First-principles data

## monoclinic ZrTeO5 (space group C2/c, monoclinic)
r²SCAN results
one-dimensional rms displacement of Zr atoms at 0 K: 0.032 Å
one-dimensional rms displacement of Te atoms at 0 K: 0.026 Å
one-dimensional rms displacement of O atoms at 0 K: 0.057 Å

## hexagonal CuBa (space group P63/mmc, hexagonal)
r2SCAN+rVV10 results
remark: metallic, and in good metals electrons carry most of the heat
Wiedemann–Franz estimate of the electron thermal conductivity in r2SCAN at 300 K: 23 W m-1 K-1
B/G: 2.53
longitudinal elastic wave velocity (vl): 2.44 km/s
shear-wave speed cs: 1.24 km/s
average speed of sound: 1.39 km/s
ΘD: 127 K
κph,min: 0.26 W m-1 K-1

## orthorhombic AuRb2Cl (space group Cmcm, orthorhombic)
r2SCAN+SOC results
hole-band spin splitting: 0.00 meV
spin-splitting parameter α of the valence band: 0.00 eV Å
spin-splitting energy ΔE (CB): 0.00 meV
linear spin-splitting coefficient of the conduction band: 0.00 eV Å

## dehydroxylated pyrophyllite (Al2Si4O11) (space group P-1, triclinic), O vacancy, Wyckoff site 1a, x = 0, y = 0, z = 0
r2SCAN+rVV10 with HSE06 band edges results
spectral width of the emission at T = 300 K (e⁻ capture, initial q = +1): 0.81 eV

## cubic InSb(110) contacted by tetragonal CoPt(100)
r2SCAN+rVV10 with HSE06 band edges results
remark: this method failed a lab check: a barrier's change between two metals on one substrate
p-type Schottky barrier height: 0.283 eV

## Rb5AtCl4 (space group C2/m)
r2SCAN+SOC results
hole-band spin splitting: 0.00 meV
spin-splitting parameter α of the valence band: 0.00 eV Å
spin-splitting energy ΔE (CB): 0.00 meV
linear spin-splitting coefficient of the conduction band: 0.00 eV Å

## Li4BaAs2 (space group R-3m)
PBEsol results
elastic stiffness c13: 11.91 GPa
elastic stiffness c33: 85.80 GPa
elastic stiffness c44: 23.68 GPa
Voigt-Reuss-Hill Poisson ratio ν_VRH: 0.185
vL (polycrystal): 4.560 km/s
transverse wave speed cT in a polycrystalline solid: 2.835 km/s

## tetragonal Pd6IrCr (space group P4/mmm, tetragonal)
PBEsol+DMFT results
maximum dynamically screened moment of a d shell in the paramagnetic state: 4.212 Bohr magnetons
largest instantaneous d-shell magnetic moment: 4.318 Bohr magnetons